compound  space group  case  functional  remark  result
In2Ga2SbAs3  Cm  -  r2SCAN+SOC  -  formation energy per atom -0.4 eV per atom
Mg3Si2  P4/mbm  -  DFT (r2SCAN)  -  g(EF) 0.23 per eV per atom
MgS/ZnSe0.875Te0.125 on GaAs(001)  -  -  HSE06 with spin–orbit coupling  -  conduction band discontinuity ΔEc (positive if higher in ZnSe0.875Te0.125) -0.546 eV; valence band discontinuity ΔEv (positive if higher in MgS) -1.917 eV; calculated Eg(MgS) 4.534 eV; calculated Eg(ZnSe0.875Te0.125) 2.072 eV
Ru2Zn6Ge  C2/m  99Ru Mössbauer spectroscopy  DFT (r2SCAN)  -  ruthenium isomer shift referenced to metallic ruthenium -0.65 mm/s; eQV_zz(Ru) 0.37 mm/s; zz component of the Ru electric-field-gradient tensor in its principal axis system 4.81 ×10²¹ V/m²; EFG asymmetry parameter η at the Ru site 0.91
CaPd3O6  Cmmm  -  DFT (r2SCAN)  -  mean Bader charge on calcium atoms 1.60 e; mean Bader charge on palladium atoms 1.33 e; mean Bader charge on oxygen atoms -0.93 e
FrSc(SeO4)2  P-3  O self-interstitial (O_i)  r2SCAN with HSE06 band edges  -  zero-phonon line for hole capture in charge state -2 4.07 eV; lattice relaxation energy for hole capture by the -2 charge state 1.17 eV; mean phonon energy ħω for hole capture at q = -2 57 meV; Huang–Rhys factor (lower bound) for hole capture in the -2 charge state 20.5; classical activation barrier to radiationless hole capture at a centre of charge -2 1.79 eV; luminescence peak if a centre of charge -2 captures a hole radiatively 2.90 eV
FeU2Se5  C2/c  -  DFT (r2SCAN)  -  effective mass of holes at 2° to the bc-plane normal 0.23 m₀; b-axis hole effective mass 0.97 m₀; hole effective mass mh* at 2° from [001] 1.9 m₀
pyrochlore Lu2Sn2O7  -  Mg substitutional on Lu (Mg_Lu), in the growth that favours it most  r2SCAN with HSE06 band edges  -  formation energy (EF = Eg/2) 0.99 eV
Li3N  P6/mmm  -  r2SCAN with spin–orbit coupling  -  ratio of electrical conductivity to relaxation time at 900 K without doping 0.0013 ×10¹⁸ per Ω m s
MgP2  P4_32_12  small electron polaron  DFT (r2SCAN)  no self-trapped carrier was found  self-trapping energy 0.00 eV
CoI3  C2/m  neutral Co vacancy, 32-atom cell, I-rich  r2SCAN+rVV10  doubtful: the reference from which the result counts may be unsound  E_f 0.4 eV
CrNiP2  Pmc21  -  DFT (r2SCAN)  -  C11 202 GPa; C12 81.2 GPa; C13 74.9 GPa; C22 284 GPa; C23 96.8 GPa; C33 324 GPa
Rb6IBr5  C2/m  -  r2SCAN+rVV10  -  splitting of the top two valence bands 0.00 eV
ScCoZn  Imma  -  DFT (r2SCAN)  -  average volume per atom 15 Å3/atom
Cu3IrZn8  Pm-3m  -  r2SCAN+SOC  -  average volume per atom 16 Å3/atom
Mg8Ir2Au  C2/m  -  DFT (r2SCAN)  -  mean Bader atomic volume of magnesium 6.7 Å³; mean Bader atomic volume of iridium 49.2 Å³; mean Bader atomic volume of gold 46.7 Å³
PtBi2  Pnnm  -  r2SCAN+rVV10  -  free-carrier plasma frequency 4.75 eV; vF,rms 7.34 ×10⁵ m/s; ρλ 17.4 ×10⁻¹⁶ Ω m²; lowest plasma frequency ωp 4.40 eV; maximum Drude plasma frequency 5.03 eV; ρλ product along the best axis 16.2 ×10⁻¹⁶ Ω m²
amorphous Sb24Ge7Se69  -  -  r2SCAN+rVV10  a learned potential made the glass  density (d) 4.932 g/cm³; Young's modulus 19.515 GPa; mean coordination number ⟨r⟩ 2.450; avg. bond length 2.548 Å; formation energy E_f -0.137 eV per atom
RbHgF2  Pm  -  DFT (r2SCAN)  -  electronic band gap at the r2SCAN level without SOC 2.45 eV
Mg2Pt3O8  C2/m  interstitial Pt  r2SCAN with HSE06 band edges  further charges may be stable  zero-phonon line (ZPL) for electron capture at q = +2 1.69 eV; relaxation energy for electron capture in charge state +2 0.29 eV; average vibrational quantum for electron capture by a centre of charge +2 60 meV; lower-bound Huang-Rhys factor for capture of an electron by the defect with charge +2 4.8; classical activation energy for non-radiative electron capture by a centre of charge +2 1.72 eV; emission peak energy for radiative electron capture in charge state +2 1.40 eV
Ba3ZrS5  I4/mcm  -  hybrid DFT (HSE06)  -  ε_inf 5.07; refraction index 2.25; double refraction 0.047; sub-bandgap reflectance 0.148; electronic contribution to the polarizability 35.3 Å³ per formula unit
CsCu2ICl2  P21/m  -  r2SCAN+rVV10  -  energy above hull (E_hull) 0.0 meV/atom; atomization energy per atom 3.27 eV per atom; theoretical density 4.61 g/cm³; E_form (SOC) -1.075 eV per atom
Ta2PdSi2  Immm  on the lattice of Zr2PdSi2  hybrid DFT (HSE06)  -  calculated band gap Eg 0.0 eV
NH4Be2(BO3)F2  R3  holes  HSE06 with spin–orbit coupling  -  peak τ-scaled power factor σS²/τ at 300 K 15 ×10¹⁰ W/(m K² s); peak τ-scaled power factor σS²/τ at 600 K 23 ×10¹⁰ W/(m K² s); peak τ-scaled power factor σS²/τ at 900 K 25 ×10¹⁰ W/(m K² s)